formula & symmetry & case & theory & remark & result \\
\hline
Ni4Zn8In & I4/mmm & - & r²SCAN & - & states at the Fermi level 0.42 per eV per atom \\
Ba3Al2F12 & Pnnm & S on F's site, site 4g at 0.04 0.86 0 & r²SCAN with HSE06 band edges & further charges may be stable & transition level above valence band (0/-1) 4.95 eV; transition level below conduction band (0/-1) 4.27 eV \\
Ca2 O10 Si2 Sn1 Ti1 & P-1 & - & r²SCAN & - & isochoric specific heat at 298 K 0.602 J/(g K) \\
C3 Ge1 Hf3 Sn1 & Pmm2 & - & r²SCAN+rVV10 & - & lowest optical phonon at the zone centre (negative if imaginary) 35.81 cm⁻¹ \\
Al1 Se1 Si1 & R-3m & - & r²SCAN+rVV10 & - & layer thickness between outermost nuclei 7.87 Å; layer strain when freed 0.0 %; layer spacing in the crystal 11.22 Å; shortest contact between layers 4.01 Å \\
CdTaSbO6 & P-31c & - & r²SCAN & - & electron density of states mass 0.50 m_e; effective density of conduction states at 300 K 8.8e+18 per cm³; distance to the next conduction band 0.14 eV; hole mass 2.7 m_e; hole density of states mass 5.8 m_e; effective density of valence states at 300 K 3.5e+20 per cm³ \\
YScSi2O7 & C2 & - & r²SCAN & - & bulk modulus 155 GPa \\
O4 Pd1 Pt1 Rb2 & C2 & ordered C2 structure & SevenNet-0 (machine-learned potential) & - & transverse speed of sound in a polycrystal 1.517 km/s; elastic Debye temperature 179.3 K \\
Co4 Sn1 Zn3 & I4/mmm & - & r²SCAN & - & energy of formation 0.12 eV per atom \\
Fm-3m Ir(111) on P3121 GeO2(10-11) & - & - & r²SCAN+rVV10 with HSE06 band edges & this method failed a lab check: a barrier's change between two metals on one substrate & electron barrier 1.15 eV; hole barrier 4.28 eV \\
Ba1 In3 Sr2 & P4/mmm & - & r²SCAN & - & permittivity at 633 nm (ε1) -6.5; permittivity at 633 nm (ε2) 13 \\
CaSn4Te5 & Immm & - & r²SCAN+rVV10 & without LO-TO splitting & top optical phonon 176 cm⁻¹ \\
In1 La2 O1 Y1 & P4/mmm & - & r²SCAN+rVV10 & - & field gradient Vzz (In) -4.29 ×10²¹ V/m²; field gradient's asymmetry (In) 0.00; quadrupole coupling size (In) 80.0 MHz; highest NQR line (In) 13.3 MHz; field gradient Vzz (O) 0.67 ×10²¹ V/m²; field gradient's asymmetry (O) 0.00 \\
Au1 Ca2 N1 & Cmcm & - & HSE06 with spin–orbit coupling & - & undoped conductivity over relaxation time (600 K) 48 ×10¹⁸ per Ω m s; undoped conductivity over relaxation time (900 K) 62 ×10¹⁸ per Ω m s \\
Lu1 O4 Ta1 & I41/a & - & r²SCAN & elastically unstable & elastic constant (C11) 290 GPa; elastic constant (C12) 142 GPa; elastic constant (C13) 74.1 GPa; elastic constant (C33) 242 GPa; elastic constant (C44) 32.8 GPa; elastic constant (C66) -30.8 GPa \\
Pd5 Rh1 & Cmmm & - & r²SCAN & - & width of hyperbolic range 0.00 eV; mean interband ε2 from 800 to 2500 nm 57 \\